Task: estimate the r²SCAN with HSE06's shift result for glassy As₁₀Te₃₀Se₆₀ (remark: a learned potential made the glass).
Answer: n (λ = 1550 nm) 3.582

Q: What does r²SCAN with HSE06's shift give for glassy As₂₂Se₇₈ (remark: a learned potential made the glass)?
A: The n (λ = 1550 nm) is 2.746.

Q: What does r²SCAN with HSE06's shift give for glassy As₄₄Ge₂₅Se₃₁ (remark: a learned potential made the glass)?
A: The n (λ = 1550 nm) is 3.473.

Q: What does r²SCAN with HSE06's shift give for amorphous Ge15S70Te15 (remark: a learned potential made the glass)?
A: The n (λ = 1550 nm) is 2.422.

Task: estimate the r²SCAN with HSE06's shift result for glassy Sb₅Se₆₁S₃₄ (remark: a learned potential made the glass).
Answer: n (λ = 1550 nm) 2.545

Task: estimate the r²SCAN with HSE06's shift result for glassy Ge₂₁Se₄₀Te₃₉ (remark: a learned potential made the glass).
Answer: n (λ = 1550 nm) 3.299

Task: estimate the r²SCAN with HSE06's shift result for glassy Sb₂₉Ge₁₈S₃₁Te₂₂ (remark: a learned potential made the glass).
Answer: n (λ = 1550 nm) 3.911

Q: What does r²SCAN with HSE06's shift give for glassy Sb₂₃Ge₆In₆Te₆₅ (remark: a learned potential made the glass)?
A: The n (λ = 1550 nm) is 4.800.